First-principles data

Within TASK, rock-salt ZnS (Fm-3m) is found to have a calculated bandgap energy of 0.81 eV. As measured, ZnS (β, F-43m) has a band gap of 3.54 eV (300 K).
Within r²SCAN+rVV10, monoclinic Hg3Tl4O2 (C2/m) is found to have an ωp of 0.44 eV, a Fermi velocity vF (rms) of 2.71 ×10⁵ m/s, a ρ0λ product of 758 ×10⁻¹⁶ Ω m², a lowest plasma frequency ωp of 0.29 eV, a largest intraband plasma frequency of 0.50 eV and a ρλ product along the best axis of 609 ×10⁻¹⁶ Ω m².
Within r²SCAN, tetragonal Co5SiB2 (I4/mcm) is found to have a G of 103 GPa and a Young's modulus of elasticity of 271 GPa.
Within HSE06, monoclinic Sr2Mg2Pt2Si3Ge (C2) (remark: without LO-TO splitting) is found to have a maximum zone-center phonon frequency (no LO-TO splitting) of 384 1/cm.
tetragonal Mg30MnVO32 (P4/mmm) was studied in r²SCAN+U, where its G equals 131 GPa, its Young's modulus of elasticity equals 311 GPa, its Poisson coefficient equals 0.19, its calculated density equals 3.72 g/cm3, its K equals 167 GPa and its universal elastic anisotropy index equals 0.12.
C6H9N5O4 (P-1) was studied in r²SCAN+rVV10 shifted to the HSE06 gap, where its index of refraction at 589 nm along a principal axis tilted 54° from a equals 1.51, its index of refraction at 589 nm for light polarized 35° from the c-axis equals 1.68 and its index of refraction at 589 nm along a principal axis tilted 46° from a equals 1.89.
Within r²SCAN+U and PBEsol+U, CeCrS3 (Pnma) is found to have a highest polar LO phonon frequency of 377 1/cm.
Within HSE06, amorphous silicon aluminum titanium oxynitride (Al/(Si+Al+Ti) = 0.3, Ti/(Si+Al+Ti) = 0.09, N/(N+O) = 0.07) (remark: a learned potential made the glass) is found to have a calculated band gap Eg including band-tail states of 3.604 eV.
monoclinic Ag3Rh2NpS6 (C2/m) was studied in r²SCAN, where its calculated bandgap energy equals 0.15 eV.
Within r²SCAN with spin–orbit coupling, triclinic C15H12N4O (P-1) is found to have a valence-band spin splitting of 0.00 meV, a valence-band spin-splitting coefficient α of 0.00 eV Å, a conduction-band spin splitting of 0.00 meV and a spin-splitting parameter α of the conduction band of 0.00 eV Å.
Within r²SCAN, monoclinic HoMoO4F (P21/c) is found to have a frequency of the most intense IR-active phonon of 731 1/cm, an IR intensity of the most intense mode of 1231 km/mol, an IR intensity summed over all modes of 4998 km/mol and a highest polar LO phonon frequency of 996 1/cm.
the monoclinic La3Ag4Si2(31-3) surface (C2/m) (terminated by La3Ag4Si2 over La3Ag4Si2) was studied in r²SCAN, where its isotropic surface stress f (tensile positive) equals 0.6 N/m.
Within r²SCAN with HSE06 band edges, Zr on Y's site in SrY2O4 (Cmcm) (remark: further charges may be stable) is found to have a ZPL for capture of a valence-band hole (initial charge state 0) of 4.08 eV, a reorganization energy for hole capture by the q = 0 defect of 0.93 eV, a ⟨ħω⟩ (h⁺ capture, initial q = 0) of 58 meV, a Huang–Rhys factor (lower bound) for hole capture in the 0 charge state of 16.0, a classical activation energy for non-radiative capture of a hole by the defect with charge 0 of 2.67 eV and a PL peak position for radiative hole capture by the 0 charge state of 3.15 eV.
Within HSE06, hexagonal EuNi2Ga (P63/mmc) is found to have a magnetization M of 1.82 μB/atom.
Within HSE06, conduction electrons in rock salt praseodymium nitride is found to have a Seebeck coefficient S at T = 600 K and doping concentration 1e+18 cm⁻³ of -437 uV/K, a Seebeck coefficient S at T = 600 K and doping concentration 1e+19 cm⁻³ of -300 uV/K and a Seebeck coefficient S at T = 600 K and doping concentration 1e+20 cm⁻³ of -129 uV/K.
monoclinic AlMoO3 (P21/m) (at 600 K) was studied in r²SCAN+U, where its v_median of heat carriers along the axis of smallest κ equals 2.3 km s⁻¹ and its median lifetime of heat-carrying phonons along the direction of lowest thermal conductivity equals 17 ps.